{"compound": "Mg2RhZn3", "space_group": "No. 166", "method": "r2SCAN", "mean Bader charge on magnesium atoms [e]": 1.56, "mean Bader charge on rhodium atoms [e]": -1.84, "mean Bader charge on zinc atoms [e]": -0.43}
{"compound": "LaNiZn2Ga", "space_group": "No. 44", "method": "r2SCAN", "abs. cross section per particle volume (small sphere in water, 400–700 nm) [μm²/μm³]": 20, "abs. cross section per particle volume (small sphere in water, 700–1350 nm) [μm²/μm³]": 5.1}
{"compound": "SnZn4Se5", "space_group": "I-4m2", "method": "PBEsol", "CBM effective mass [m_e]": 0.40}
{"compound": "(001)-oriented SrMnSb2 surface", "space_group": "No. 129", "system": "a half-occupied layer of Sb termination above Sr", "method": "r²SCAN+rVV10", "WF [eV]": 4.69}
{"compound": "ordered WS1.5Te0.25Se0.25", "space_group": "No. 6", "method": "MACE-MPA-0+D3(BJ) (machine-learned potential)", "K0 [GPa]": 66}
{"compound": "Ag2CdGeS4", "space_group": "I-4", "system": "+2.25% biaxial strain in the (001) plane, other dimensions held", "method": "PBEsol", "strain energy [meV per atom]": 9.192, "⟨σ∥⟩ (tension positive) [GPa]": 2.780}
{"compound": "ordered Cs2Te1.5S1.5", "space_group": "No. 1", "method": "r2SCAN", "computed bandgap energy [eV]": 1.23}
{"compound": "C9H9Br2CuN2", "space_group": "C2/m", "method": "HSE06 with spin–orbit coupling", "remark": "The electrons are so heavy that they may hop rather than move in bands, which the calculation assumes", "ratio of electrical conductivity to relaxation time along the highest-conductivity axis at 600 K without doping [×10¹⁸ per Ω m s]": 0.00011, "ratio of electrical conductivity to relaxation time along the highest-conductivity axis at 900 K without doping [×10¹⁸ per Ω m s]": 0.0079, "electrical conductivity divided by relaxation time (undoped, second-best conducting axis, 600 K) [×10¹⁸ per Ω m s]": 3.5e-05, "electrical conductivity divided by relaxation time (undoped, second-best conducting axis, 900 K) [×10¹⁸ per Ω m s]": 0.0016, "lowest principal conductivity over scattering time at 900 K without doping [×10¹⁸ per Ω m s]": 0.00056}
{"compound": "Ba3Y2O6", "space_group": "No. 139", "system": "Mg on the Y site (MgY)", "method": "r²SCAN with HSE06 band edges", "number of unpaired spins in charge state +1": 0.00, "number of unpaired spins in charge state 0": 1, "number of unpaired spins in charge state -1": 0.00}
{"compound": "ordered Cu2SiTe2.5S0.5", "space_group": "No. 8", "method": "HSE06", "computed bandgap energy [eV]": 0.00}
{"compound": "RbKNaSb", "space_group": "No. 187", "method": "LDA", "CBM effective mass [m_e]": 0.12}
{"compound": "a-Sb0.58Se0.29Te0.13", "method": "r²SCAN+rVV10", "remark": "a learned potential made the glass", "mass density [g/cm^3]": 5.721, "tensile modulus [GPa]": 22.888, "mean coordination": 2.767, "avg. bond length [Å]": 2.794, "formation energy [eV/atom]": -0.036}
{"compound": "RuGe", "space_group": "Pnma", "method": "r2SCAN", "atomic volume [Å^3/atom]": 14.7}
{"compound": "AgZnF6", "space_group": "No. 148", "method": "r2SCAN", "EFG Vzz (F) [×10²¹ V/m²]": 25.3, "asymmetry parameter of the electric field gradient at F": 0.17}
{"compound": "NiInGe", "space_group": "No. 216", "method": "r2SCAN", "density of states at the Fermi level [per eV per atom]": 0.35}
{"compound": "Sc2GeS4", "space_group": "C2/m", "method": "HSE06", "computed bandgap energy [eV]": 1.03}
{"compound": "Sr5P4", "space_group": "No. 64", "method": "r²SCAN with spin–orbit coupling", "remark": "The undoped crystal's own electrons and holes change the coefficient by 10 μV/K or more up to 10¹⁸ per cm³ at 900 K, and the second set's often at heavier doping and lower temperature too. Those values hang on the gap, and on giving electrons and holes the same relaxation time. r2SCAN usually makes a gap too narrow. HSE06 gives these bands a gap of 1.49 eV", "intrinsic conductivity normalised by the relaxation time τ at 600 K [×10¹⁸ per Ω m s]": 0.00057, "intrinsic conductivity normalised by the relaxation time τ at 900 K [×10¹⁸ per Ω m s]": 0.027}
{"compound": "Ge_Ga substitutional defect at the interface between Pt(001) and GaAs(001)", "system": "1.56·10¹⁴ at./cm²", "method": "r2SCAN", "remark": "an idealized interface; this method failed its lab check on Si and Ge", "E_rel (Ga site, GaAs interior, main interface site = 0) [eV]": 1.22, "E(Ga site, 7th GaAs atomic layer) − E(main interface site) [eV]": 0.95, "relative energy (substituting for Ga in atomic layer 3 of GaAs, vs. main interface site) [eV]": 0.37, "energy on the Ga site in the first atomic layer of GaAs relative to the main interface site [eV]": 0.00}
{"compound": "Ba2YSe3", "space_group": "C2/m", "system": "at 600 K", "method": "r²SCAN+rVV10", "wavenumber below which modes carry 50% of the heat in a polycrystal with 100 nm grains [cm⁻¹]": 51, "wavenumber below which modes carry 90% of the heat in a polycrystal with 100 nm grains [cm⁻¹]": 94}
{"compound": "Cr2MoO6", "space_group": "No. 60", "method": "r2SCAN", "ρ [g/cm^3]": 5.33, "decomposition energy (negative if stable) [meV per atom]": 53, "cohesive energy [eV/atom]": 5.53}
{"compound": "YBiO3", "space_group": "No. 148", "method": "r2SCAN", "√⟨u²⟩ per Cartesian component for Y at 0 K [Å]": 0.036, "√⟨u²⟩ per Cartesian component for Bi at 0 K [Å]": 0.032, "√⟨u²⟩ per Cartesian component for O at 0 K [Å]": 0.061}
{"compound": "In3Al2As2Sb3", "space_group": "Cm", "system": "+1% biaxial strain in the (001) plane", "method": "HSE06", "distance from As to its farthest first-shell neighbor [Å]": 2.682, "εzz (z normal to the (001) plane) [%]": -0.826}
{"compound": "clinoenstatite-type MgGeO3", "system": "mobile electrons", "method": "HSE06 with spin–orbit coupling", "Seebeck coefficient at 900 K and a carrier concentration of 1e+18 cm⁻³ [μV/K]": -513, "Seebeck coefficient at 900 K and a carrier concentration of 1e+19 cm⁻³ [μV/K]": -317, "Seebeck coefficient at 900 K and a carrier concentration of 1e+20 cm⁻³ [μV/K]": -139}
{"compound": "CePaN2Te", "space_group": "No. 107", "method": "HSE06", "highest Ce on-site moment magnitude within atom-centered spheres [Bohr magnetons]": 0.92}